Cl2 Pd1 in Pa-3 by PBEsol+DMFT => electronic heat capacity coefficient γ 8.337 mJ/(mol K²)
Mo1 Pt2 in Immm, under uniaxial strain of -2% in the [010] direction by PBEsol+DMFT => electronic heat capacity coefficient γ 4.758 mJ/(mol K²)
ZrNi4Zn in F-43m by PBEsol+DMFT => electronic heat capacity coefficient γ 10.668 mJ/(mol K²)
Nb2 S6 W1 in P-6m2, P = 2 GPa by PBEsol+DMFT => electronic heat capacity coefficient γ 14.913 mJ/(mol K²)
Al1 Fe2 Hf1 in P4/mmm, P4/mmm ordering, 67% unlike pairs by PBEsol+DMFT => electronic heat capacity coefficient γ 18.672 mJ/(mol K²)
Co3 Fe2 in R-3m by PBEsol+DMFT (remark: not the ground state) => electronic heat capacity coefficient γ 52.50 mJ/(mol K²)
Sc3HfCo4 in Pmmm by PBEsol+DMFT => electronic heat capacity coefficient γ 23.608 mJ/(mol K²)
Pd8Au2Te in C2/m, (100) surface, 6.9 Å film by PBEsol+DMFT => electronic heat capacity coefficient γ 13.50 mJ/(mol K²)
Ga1 Ni1 W6 in Pm-3 by PBEsol+DMFT => electronic heat capacity coefficient γ 11.784 mJ/(mol K²)
Co1 Sn2 in I4/mcm by PBEsol+DMFT => electronic heat capacity coefficient γ 5.004 mJ/(mol K²)
Ni1 Sb1 Y1 in P6₃/mmc, with the lattice vectors of YNiAs by PBEsol+DMFT => electronic heat capacity coefficient γ 3.606 mJ/(mol K²)
Ni2AuSn4 in R-3m by PBEsol+DMFT => electronic heat capacity coefficient γ 6.776 mJ/(mol K²)